Simulation summary

Within r2SCAN meta-GGA, Chevrel phase Mo6CaS8(01-12) surface (outermost layer half a plane of S, subsurface Mo) is found to have a γ_surf of 0.6 J m⁻². Nb2TaGe2(100) surface in P4/mbm, #127 (film thickness 10.2 Å) was studied in rev-vdW-DF2 (remark: doubtful: it includes the strain energy of another functional's geometry), where its γ_surf equals 2.2 J m⁻². Within r2SCAN meta-GGA, MoFeN2(10-13) surface in P6_3/mmc, #194 is found to have a γ_surf of 2.2 J m⁻². The (100) surface of osarsite (OsAsS) in P21/c was studied in r²SCAN+rVV10, where its γ_surf equals 1.8 J m⁻². wurtz-stannite GaCd2AgS4(010) surface (outermost layer S, subsurface Ag) was studied in r2SCAN meta-GGA, where its γ_surf equals 0.5 J m⁻². Within r2SCAN meta-GGA, Nb10Si6C(10-11) surface in P-31m, #162 (outermost layer Nb, subsurface NbSi) is found to have a γ_surf of 2.6 J m⁻². Within r²SCAN+rVV10, Ga3CoNa4O8(01-12) surface in R-3m, #166 (spin-paired calculation) is found to have a γ_surf of 1.0 J m⁻². BiAgBa(11-20) surface in P6_3/mmc, #194 (film thickness 4.9 Å) was studied in PET-OMAD-S (machine-learned potential), where its γ_surf equals 0.6 J m⁻². Within DFT (PBEsol), Si2CSn(100) surface in Fmm2, #42 (film thickness 12.8 Å) is found to have a γ_surf of 1.0 J m⁻². antifluorite potassium hexachloroplatinate(331) surface (outermost layer 2 Cl (out of KCl3), subsurface KCl (out of KCl3) and Pt) was studied in r²SCAN+rVV10, where its γ_surf equals 0.2 J m⁻². Within r²SCAN+rVV10, the (10-3) surface of TaS3 in P21/m is found to have a γ_surf of 0.3 J m⁻². BiLa3Se6(110) surface in Cmc2_1, #36 (outermost layer Se, subsurface La) was studied in r²SCAN+rVV10, where its γ_surf equals 0.6 J m⁻². Within r2SCAN meta-GGA, AlGaO3(100) surface in Pna2_1, #33 (outermost layer 2 O (out of Ga2Al2O3), subsurface Ga2Al2O (out of Ga2Al2O3) and 6 O) is found to have a γ_surf of 1.7 J m⁻². The (105) surface of CaPr2 in I4/mmm was studied in r2SCAN meta-GGA, where its γ_surf equals 0.8 J m⁻². W3Ti(013) surface in Immm, #71 was studied in r2SCAN meta-GGA, where its γ_surf equals 3.4 J m⁻². Within r2SCAN meta-GGA, the (211) surface of CdRh2O4 in Fd-3m is found to have a γ_surf of 1.8 J m⁻². Cr3FeO8(221) surface in Cmmm, #65 was studied in r2SCAN meta-GGA, where its γ_surf equals 0.9 J m⁻². CaSrBaLi4Si2N6(111) surface in C2, #5 was studied in r2SCAN meta-GGA, where its γ_surf equals 0.8 J m⁻². The (11-20) surface of Y2CS in P63/mmc (7.3 Å film) was studied in DFT-LDA (remark: doubtful: it includes the strain energy of another functional's geometry), where its γ_surf equals 1.6 J m⁻². Within r²SCAN+U, Mo2Al3Y3O12(110) surface in Ia-3d, #230 (remark: may be polar) is found to have a γ_surf of 1.9 J m⁻². Within r2SCAN meta-GGA, RhCo2(20-1) surface in C2/m, #12 is found to have a γ_surf of 2.2 J m⁻². Within r2SCAN meta-GGA, orthorhombic gadolinium aluminate(100) surface is found to have a γ_surf of 1.7 J m⁻². Within r²SCAN+rVV10, AlGaZnO4(110) surface in Imma, #74 (remark: may be polar) is found to have a γ_surf of 2.3 J m⁻². Within r2SCAN meta-GGA, NiCo7Fe8(211) surface in Pm-3m, #221 is found to have a γ_surf of 2.8 J m⁻².